- B3NP2 (Imm2): mBJ effective mass of electrons 0.39 mₑ
- K2ZnSe2 (Ibam): r²SCAN+rVV10 effective mass of electrons 0.26 mₑ
- Cs3 F6 Sb1 (R3): r2SCAN effective mass of electrons 1.90 mₑ
- 2H-CuAlO2 (P63/mmc): r²SCAN+D4 effective mass of electrons 0.71 mₑ
- Am1 Br3 Tl1 (Cmcm): r²SCAN+rVV10 effective mass of electrons 0.39 mₑ
- Hg3 Pb1 S4 (I-42m): LDA (remark: doubtful) effective mass of electrons 0.29 mₑ
- Br2 O3 Te1 Zn2 (Pccn): r²SCAN+rVV10 effective mass of electrons 5.20 mₑ
- Li3 O4 U1 (I4/mmm): r²SCAN+U effective mass of electrons 2.60 mₑ
- I8 In2 Ru1 (C2/m): r²SCAN+rVV10 effective mass of electrons 0.79 mₑ
- Ge1 N2 Sr1 (Pbca): r2SCAN effective mass of electrons 0.32 mₑ
- Be1 Cd3 S1 Se3 (P3m1): HLE17 effective mass of electrons 0.19 mₑ
- Na2CuF5 (Imm2): r2SCAN effective mass of electrons 2.90 mₑ
- C10H16Cl2N4O8 (P-1): r²SCAN+rVV10 effective mass of electrons 22.00 mₑ
- AgGaTeS (Cc): r²SCAN+rVV10 effective mass of electrons 0.14 mₑ
- H6 Mg1 Ni1 Rb2 (P-3m1): r2SCAN effective mass of electrons 2.40 mₑ
- S1 Se1 Sn1 (C2/m), nanosheet, 1 layer: rVV10 effective mass of electrons 0.35 mₑ
- Ca5V3O12F (P63/m): r2SCAN effective mass of electrons 12.00 mₑ
- Se2 Te1 Zn3 (P3m1): r²SCAN+SOC effective mass of electrons 0.12 mₑ
- Al2 Ge1 S4 (Cccm): r2SCAN effective mass of electrons 0.77 mₑ
- ordered MoSe0.25Te1.75 (P3m1), -2.4% biaxial strain in the (0001) plane: LDA effective mass of electrons 0.41 mₑ
- CsNaZnS2 (C2/c), +3% uniaxial strain along [100], other dimensions held: HSE06 effective mass of electrons 0.27 mₑ
- BaGeIrO6 (P312): r2SCAN effective mass of electrons 1.90 mₑ
- Ag1 Na2 Nb1 O4 (I-42m): LDA effective mass of electrons 0.65 mₑ
- scandium oxide (Pbca), +3.6% biaxial strain in the (100) plane: r2SCAN (remark: doubtful: the result may have an error that comes from the set-up or the analysis) effective mass of electrons 2.71 mₑ